1. OsPdP in F-43m: r2SCAN+SOC unit cell volume (12 atoms) 173.4 Å³, volume per atom 14.45 Å³
2. PdSn in Pnma: DFT (PBEsol) unit cell volume 151.8 Å³, number of atoms in the cell 8, volume per atom 18.98 Å³
3. BaSCl in C2/m: SevenNet-l3i5 (machine-learned potential) (remark: doubtful: it relaxed to a cell whose proportions differ from the given one's by over 8%) unit cell volume 385.0 Å³, number of atoms in the cell 12
4. Tl3VF7 in Cm: PBE+U unit cell volume (22 atoms) 451.7 Å³
5. S2Se2SnW in P-3m1: rVV10 unit cell volume (6 atoms) 135.2 Å³
6. Ga3AlBP5 in R3m: PET-OMat-S (machine-learned potential) unit cell volume (hexagonal axes, 30 atoms) 570.0 Å³
7. Cl6Cs2LiLu in R-3m: CHGNet 0.3.0+D3(BJ) (machine-learned potential) unit cell volume (hexagonal axes) 1697 Å³, number of atoms in the cell 60
8. Cu: RPBE unit cell volume 50.09 Å³, number of atoms in the cell 4
9. Zr2Ir in I4/mcm: DFT (PBEsol) unit cell volume 236.3 Å³, number of atoms in the cell 12
10. N3NbTaV in Cm: DFT (PBEsol) unit cell volume (Z = 2) 119.5 Å³
11. Au2Bi2O4Se2Zr in I4/mmm: rev-vdW-DF2 unit cell volume 368.2 Å³, number of atoms in the cell 22
12. rock-salt SrTe in Fm-3m: DFT (PBEsol) unit cell volume (8 atoms) 289.5 Å³, volume per atom 36.19 Å³
13. BaCuSn2 in Cmcm: r2SCAN meta-GGA unit cell volume 438.4 Å³, number of atoms in the cell 16, volume per atom 27.40 Å³
14. KCO2 in Pbam: MACE-MPA-0 (machine-learned potential) unit cell volume 242.3 Å³, number of atoms in the cell 16
15. CuScSe4Zn2 in I-42m: DFT (PBE) unit cell volume (16 atoms) 388.1 Å³, volume per atom 24.26 Å³
16. NbTe6V2 in C2/m: MACE-MPA-0 (machine-learned potential) unit cell volume (Z = 2) 482.0 Å³